{"formula": "InAl2N2As", "sg": "P3m1", "xc": "DFT-HSE06", "remark": "doubtful: it includes the strain energy of another functional's geometry", "ΔE_f [eV per atom]": -0.39}
{"formula": "orthorhombic LaCrSi (lanthanum chromium silicide)", "sg": "Pnma", "xc": "DFT-r2SCAN", "Curie–Weiss θ [K]": -218, "speed of the fastest magnons [km/s]": 54, "velocity of the slowest spin waves [km/s]": 41}
{"formula": "monoclinic niobium diarsenide (NbAs2)", "sg": "C2/m", "xc": "PET-OMat-S+D3(BJ) (machine-learned potential)", "lowest optical-branch frequency at the BZ center (negative for an imaginary mode) [cm⁻¹]": 127.2}
{"formula": "cubic potassium magnesium chloride (KMgCl3)", "sg": "Pm-3m", "xc": "r2SCAN+rVV10", "rigidity modulus [GPa]": 23, "elastic modulus [GPa]": 57}
{"formula": "trigonal CdHgS2 (cadmium mercury sulfide)", "sg": "P3m1", "case": "+1.2% biaxial strain in the (0001) plane", "xc": "DFT-PBEsol", "lowest optical-branch frequency at the BZ center (negative for an imaginary mode) [cm⁻¹]": 32.66, "κ_l,avg (300 K) [W/m-K]": 2.675, "κ_L perpendicular to c at 300 K [W/m-K]": 2.994, "κ_ph ∥ c at 300 K [W/m-K]": 2.036, "Tr(κ_L)/3 at 300 K with zero isotopic mass variance [W/m-K]": 2.714}
{"formula": "orthorhombic Y3ThN4 (yttrium thorium nitride)", "sg": "Cmmm", "xc": "DFT-r2SCAN", "magnetic moment per atom [μ_B/atom]": 0.00}
{"formula": "orthorhombic Mg2CdSeS2", "sg": "Cmc21", "xc": "HSEsol", "ΔE_f [eV per atom]": -1.27}
{"formula": "C18H20MnN4O6S2", "sg": "P-1", "xc": "r2SCAN+rVV10", "avg. Bader vol. (N) [Å³]": 14.8, "avg. Bader vol. (H) [Å³]": 5.1, "avg. Bader vol. (Mn) [Å³]": 9.7, "avg. Bader vol. (C) [Å³]": 9.2, "avg. Bader vol. (O) [Å³]": 16.9, "avg. Bader vol. (S) [Å³]": 31.8}